chalcopyrite MgSiAs<sub>2</sub>, Nd substituting for Mg (Nd<sub>Mg</sub>) by HSE (remark: 4f levels left out) => (0/+) donor level above the valence band 1.74 eV, (0/+) donor level below the conduction band 0.07 eV
CdZnHg2STe3 (Amm2), -2.4% biaxial strain in the (001) plane, other dimensions held by PET-OMat-S (machine-learned potential) => wavenumber of the lowest-lying optical phonon at the Brillouin zone centre (negative if imaginary) 14.86 cm^-1
La4SbP2Te (P2/m), on the lattice of La4SbP2Se by HSE => K<sub>0</sub> 80 GPa
Ga<sub>7</sub>N<sub>3</sub>P<sub>4</sub> (Cm), Pb substituting for Ga (Pb<sub>Ga</sub>) (site 4 of 7), 1 of 21 replaced by r²SCAN => substitution energy E<sub>sub</sub> 3.25 eV
ZrMn2 (R-3m) by r²SCAN => calculated VBM–CBM gap 0.00 eV
SnLi<sub>2</sub>Te<sub>3</sub> (Cc) by HSE => calculated VBM–CBM gap 1.78 eV
LaGeBO5 (P31), self-trapped electron by r²SCAN => polaron stabilization energy 1.29 eV, level position below the CBM 3.92 eV, energy cost of the lattice distortion 2.63 eV
K2NiF4-type Ca<sub>2</sub>SiO<sub>4</sub>, Li substituting for Ca (Li<sub>Ca</sub>) by r²SCAN with HSE06 band edges (remark: further charges may be stable) => (-/0) acceptor level above the valence band 0.93 eV, (-/0) acceptor level below the conduction band 5.20 eV
FeO4 (C2/c), at 1.5 GPa by HLE17 => calculated VBM–CBM gap 0.88 eV
alpha-Al<sub>2</sub>O<sub>3</sub>, Si–C complex (Si<sub>Al</sub>–C<sub>Al</sub>) by HSE (remark: C_Al–Si_Al(-4) can rearrange into a lower defect; C_Al–Si_Al(-4) has rearranged away from the named sites; the host may rearrange around C_Al–Si_Al(-4); C_Al–Si_Al(-4) may not be converged) => total magnetization for charge state q = -4 0 Bohr magnetons
cubic BaF<sub>2</sub>(110)/olivine-type BeAl<sub>2</sub>O<sub>4</sub>(010) heterojunction by r²SCAN+rVV10 with HSE06 band edges => valence band step from BeAl<sub>2</sub>O<sub>4</sub> to BaF<sub>2</sub> -0.957 eV, conduction band step from BeAl<sub>2</sub>O<sub>4</sub> to BaF<sub>2</sub> -0.529 eV
Bi3V3O11 (R-3) by r²SCAN => ΔH<sub>f</sub> -2.04 eV per atom
Al<sub>3</sub>CuNb<sub>2</sub> (P6<sub>3</sub>/mmc) by r²SCAN => calculated density 6.06 g/cm³, E<sub>compound</sub> − E<sub>competing</sub> phases -71 meV/atom, cohesive energy E<sub>c</sub> 5.07 eV per atom, density of states at the Fermi level 0.22 per eV per atom
Ba2NiAuN (P4/mmm) by r²SCAN => plasma frequency ω<sub>p</sub> 3.62 eV, root-mean-square Fermi velocity 5.24 ×10⁵ m/s, electrical resistivity times electron MFP 20.7 ×10⁻¹⁶ Ω m², plasma frequency along the direction where it is lowest 3.18 eV, maximum plasma frequency 4.37 eV, ρλ product along the best axis 13.1 ×10⁻¹⁶ Ω m²
LaPtCu4 (F-43m) by r²SCAN => density of states at the Fermi level 0.60 per eV per atom
MgZnIn (P-62m) by PET-OMAD-S (machine-learned potential) => wavenumber of the lowest-lying optical phonon at the Brillouin zone centre (negative if imaginary) 49.79 cm^-1
Ni<sub>2</sub>PdPt<sub>2</sub>Fe<sub>5</sub> (P4/mmm) by PBEsol+DMFT => largest local d moment surviving at long times in the paramagnet 2.625 Bohr magnetons, largest instantaneous d-shell moment m<sub>inst</sub> 2.820 Bohr magnetons
AlZr<sub>4</sub> (I4/m), (001) facet, thickness t = 6.4 Å by GGA-PBEsol => near-Fermi-level density of states (DOS, window half-width ≈ 0.2 eV) 1.180 states/eV per atom
AlFe<sub>4</sub>V<sub>3</sub> (Pmmm) by r²SCAN => calculated density 6.68 g/cm³
FeMnTiSb (F-43m) by r²SCAN => on-site magnetic moment m_Ti -1.09 Bohr magnetons, on-site magnetic moment m_Mn 3.29 Bohr magnetons, on-site magnetic moment m_Fe 2.55 Bohr magnetons
Cu<sub>10</sub>SrO<sub>6</sub> (C2) by r²SCAN+U => modulus of elasticity in shear 10 GPa, E-modulus 30 GPa
Hf2O (P-3m1) by TPSS => near-Fermi-level density of states (DOS, window half-width ≈ 0.4 eV) 0.260 states/eV per atom
Mg<sub>7</sub>SiN<sub>6</sub> (Ibam), p-type transport by HSE06 with spin–orbit coupling => Seebeck coefficient α for a doping density of 1e+18/cm³ at 900 K 743 uV/K, Seebeck coefficient α for a doping density of 1e+19/cm³ at 900 K 545 uV/K, Seebeck coefficient α for a doping density of 1e+20/cm³ at 900 K 351 uV/K, Seebeck coefficient α for a doping density of 1e+21/cm³ at 900 K 180 uV/K
ScHBrCl (P6<sub>3</sub>mc), T/K = 300 by r²SCAN+rVV10 => median v<sub>g</sub> (heat carriers, highest-κ direction) 2.6 km s⁻¹, median lifetime of heat-carrying phonons along the direction of highest thermal conductivity 9.3 ps